DFT results

When cubic NiCd3 in #221 is calculated with LDA, the conventional cell volume is 65.16 Å³ and the number of atoms in the cell is 4. We ran MS2 on L12 Pt3Ge in Pm-3m and found that its conventional cell volume (Z = 1) is 59.49 Å³. We ran PET-OMat-S (machine-learned potential) on T′-samarium copper oxide and found that its conventional cell volume is 187.3 Å³ and its number of formula units Z is 2. We ran r²SCAN+rVV10 on Ta5Se8 in Pmma and found that its conventional cell volume (Z = 2) is 536.9 Å³. When tetragonal Zr2Zn in #139 is calculated with r²SCAN, the conventional cell volume (Z = 2) is 122.4 Å³ and the volume per atom is 20.40 Å³. We ran r²SCAN on monoclinic GaAl3O6 in #7 and found that its conventional cell volume is 171.4 Å³, its number of formula units Z is 2 and its volume per atom is 8.570 Å³. When triclinic AuZn6Ga in #2 is calculated with r²SCAN, the conventional cell volume (8 atoms) is 126.6 Å³ and the volume per atom is 15.82 Å³. We ran PBEsol on triclinic MgPd7Au4 in #2 and found that its conventional cell volume is 185.4 Å³ and its number of formula units Z is 1. When cubic CdNi2O4 in #227 is calculated with PBEsol, the conventional cell volume (56 atoms) is 602.7 Å³ and the volume per atom is 10.76 Å³. When orthorhombic Sn6S5Se in #38 is calculated with rev-vdW-DF2, the conventional cell volume is 590.7 Å³ and the number of atoms in the cell is 24. We ran PBEsol on tetragonal MgCdZn2O4 in #119 and found that its conventional cell volume is 168.9 Å³ and its number of formula units Z is 2. We ran PBE on monoclinic Zr2HfPbSi2O12 in #5 and found that its conventional cell volume (Z = 2) is 763.1 Å³ and its volume per atom is 21.20 Å³. When tetragonal CsNaOsO4 in #82 is calculated with MACE-MPA-0 (machine-learned potential), the conventional cell volume is 333.8 Å³ and the number of formula units Z is 2. When tetragonal Sc5IrNi4 in #123 is calculated with r²SCAN, the conventional cell volume is 158.0 Å³, the number of formula units Z is 1 and the volume per atom is 15.80 Å³. When trigonal Fe4V2O11 in #150 is calculated with r²SCAN+rVV10, the conventional cell volume is 201.8 Å³, the number of formula units Z is 1 and the volume per atom is 11.87 Å³. We ran SevenNet-l3i5 (machine-learned potential) on ZrV2CrC4 in R3m and found that its conventional cell volume (hexagonal axes) is 235.2 Å³, its number of formula units Z is 3 and its volume per atom is 9.800 Å³. When tetragonal La4Tl2O in #139 is calculated with MACE-MPA-0 (machine-learned potential), the conventional cell volume is 416.6 Å³, the number of atoms in the cell is 14 and the volume per atom is 29.76 Å³. When La2CoNiSe6 in R-3 is calculated with PBE, the conventional cell volume (hexagonal axes, 30 atoms) is 649.5 Å³ and the volume per atom is 21.65 Å³. When chalcopyrite CuBSe2 in #122 is calculated with r²SCAN+rVV10, the conventional cell volume (Z = 4) is 267.4 Å³. When orthorhombic Cs2TiBr4I2 in #71 is calculated with HSE06, the conventional cell volume (Z = 2) is 714.9 Å³. When tetragonal Sn3PbSe2S2 in #123 is calculated with LDA, the conventional cell volume (8 atoms) is 197.5 Å³. We ran LDA on orthorhombic CaHOF in #31 and found that its conventional cell volume (8 atoms) is 90.31 Å³. When orthorhombic WMo2 in #69 is calculated with LDA, the conventional cell volume is 182.4 Å³ and the number of atoms in the cell is 12. We ran r²SCAN+rVV10 on tetragonal KHS (potassium bisulfide) in #87 and found that its conventional cell volume (24 atoms) is 475.9 Å³. We ran PBE+U on rhombohedral Fe4B6O15 in #146 and found that its conventional cell volume (hexagonal axes) is 864.0 Å³ and its number of formula units Z is 3. When tetragonal HfSn2 in #140 is calculated with PET-MAD-S 1.6 (machine-learned potential), the conventional cell volume (12 atoms) is 313.7 Å³ and the volume per atom is 26.14 Å³. When KHgPb in P63/mmc is calculated with r²SCAN, the conventional cell volume is 188.0 Å³ and the number of formula units Z is 2. We ran HSE06 on TiNbGeC in P-6m2 and found that its conventional cell volume is 108.5 Å³, its number of atoms in the cell is 8 and its volume per atom is 13.57 Å³. When rhombohedral Li5Si2 in #166 is calculated with r²SCAN+rVV10, the conventional cell volume (hexagonal axes) is 297.6 Å³ and the number of atoms in the cell is 21. We ran r²SCAN on orthorhombic Ca3MgIn in #63 and found that its conventional cell volume (Z = 4) is 639.3 Å³. When tetragonal MnFeSi4 in #123 is calculated with r²SCAN, the conventional cell volume is 75.17 Å³ and the number of formula units Z is 1. When tetragonal Mo9Si in #88 is calculated with r²SCAN, the conventional cell volume (40 atoms) is 610.8 Å³.